Simulation summary

Q: What does r²SCAN give for Mg2WMoN4 [P-6m2]?
A: The electron band mass is 0.64 m_e.

Q: What does LAK give for BiSbP₂Te₆ [Cm, monoclinic] (-4.5% equibiaxial strain in (100)) (remark: doubtful: the gap is so narrow that the bands may be crossed or inverted)?
A: The calculated Eg is 0.04 eV.

Task: estimate the r²SCAN result for YbClF [P4/nmm] (at 600 K).
Answer: lattice heat conductivity 1.4 W m⁻¹ K⁻¹, isotopically pure lattice thermal conductivity 1.4 W m⁻¹ K⁻¹, lattice thermal conductivity κL for 100 nm grains 1.2 W m⁻¹ K⁻¹, phononic thermal diffusivity 0.58 mm²/s, CV per unit volume 2.37 MJ/(m³ K) and heat-capacity-weighted anharmonic phonon linewidth as a percentage of frequency 7.7

Q: What does r²SCAN give for LaYS3 [P21/m] (at 600 K)?
A: The third-order anharmonic force in classically sampled thermal configurations as a percent of the harmonic force is 23, the four-phonon share of heat-carrying phonon scattering in per cent is 16 and the 100 × κC/(κP + κC) is 37.